monoclinic NiPS3 (001) deposited on cubic ZnFe2O4 (111) / r2SCAN+rVV10 with HSE06 band edges / band offset VBM(NiPS3) − VBM(ZnFe2O4) 0.18 eV / band offset CBM(NiPS3) − CBM(ZnFe2O4) 0.29 eV
Rb2ZnTe2 [Ibam] / r2SCAN+rVV10 / energy above the hull (EAH) 0.0 meV/atom / atomisation energy per atom 2.71 eV atom⁻¹ / density ρ 4.30 g/cc / E_form (SOC) -1.032 eV atom⁻¹
indium gallium aluminum nitride (In5GaAlN7) [R3m, no. 160], -1.5% uniaxial strain parallel to [0001] / PBEsol (remark: doubtful) / hole eff. mass (directional harmonic avg.) 0.660 m₀
intermetallic YTi2 [R-3m, no. 166] / HISS+SOC / cell volume per atom 22 Å3/atom
K2MgMnCl6 [R-3m] / r2SCAN+U+rVV10 / energy above the hull (EAH) 34 meV/atom / density ρ 2.46 g/cc
zinc indium sulfide (Zn3In2S6) [P3m1, no. 156], electron carriers / HSE06 + spin-orbit coupling / thermopower at 900 K for a doping level of 1e+18 cm⁻³ -381 μV K⁻¹ / thermopower at 900 K for a doping level of 1e+19 cm⁻³ -258 μV K⁻¹ / thermopower at 900 K for a doping level of 1e+20 cm⁻³ -107 μV K⁻¹
holmium cadmium telluride (Ho2CdTe4) [Fd-3m, no. 227] / HSE06 (remark: 4f levels left out) / calculated band gap 0.6 eV
LiC2O2 [C2/m, no. 12], +1% biaxial strain parallel to (010) / r²SCAN / lowest optical phonon frequency at Γ (imaginary shown as negative) 90.93 cm⁻¹
Zn2GeAs4 [Pnma, no. 62], for T = 300 K / r²SCAN / lattice thermal conductivity 4.8 W/mK / isotopically pure κph 4.9 W/mK / lattice thermal conductivity at a grain size of 100 nm 2.5 W/mK / lattice thermal diffusivity 2.7 mm²/s / volumetric specific heat at constant volume 1.80 MJ/(m³ K) / heat-capacity-weighted anharmonic linewidth-to-frequency ratio in percent 1.5
monoclinic zirconium dioxide, La_Zr–C_O center / r²SCAN / relative energy of the most stable configuration found at 3.88 Å separation (q = -3, closest pair set to zero) -0.59 eV / relative energy of the most stable configuration found at 4.05 Å separation (q = -3, closest pair set to zero) -0.45 eV / relative energy of the most stable configuration found at 4.27 Å separation (q = -3, closest pair set to zero) -0.42 eV / relative energy of the most stable configuration found at 4.4 Å separation (q = -3, closest pair set to zero) -0.46 eV / relative energy of the most stable configuration found at 4.47 Å separation (q = -3, closest pair set to zero) -0.39 eV / relative energy of the most stable configuration found at 4.52 Å separation (q = -3, closest pair set to zero) -0.25 eV
MnFe2VSbP6O24 [R3, no. 146] / r2SCAN+U / site magnetic moment (max.) 4.39 μ_B / μ0M 0.13 T / FM stabilisation energy against the most favourable competing order -6 meV per magnetic atom
intermetallic RuAl4 [Cm, no. 8] / r²SCAN / G 68.1 GPa / modulus of elasticity in tension 175 GPa / ν 0.28 / density ρ 4.66 g/cc / B 135 GPa / universal anisotropy index A^U 0.24
V2O3F3 [P1, no. 1] / r2SCAN+U / highest spin moment in any atom-centred sphere 0.76 μ_B
P63/mmc Co(0001) on P-62m Pd2Si(0001) / r2SCAN+rVV10 / W_sep 3.40 J/m2 / minimum distance across the interface d_min 2.52 Å / work function of Co minus that of Pd2Si 0.603 eV
Mg3Pd4Au [Pmmm] / r²SCAN / ωp 5.31 eV / square root of the mean-square Fermi velocity 9.03 ×10⁵ m/s / ρ0 × λ 16.6 ×10⁻¹⁶ Ω m² / lowest plasma frequency ωp 4.62 eV / maximum plasma energy ħω_p 5.86 eV / electrical resistivity times electron mean free path (ρ·λ) for transport along the best axis 14.0 ×10⁻¹⁶ Ω m²
cubic AgBr (100) covered by cubic AgCl (100) / r2SCAN+rVV10 / W_sep 0.796 J/m2 / minimum distance across the interface d_min 2.73 Å / interface dipole (ID) 0.311 eV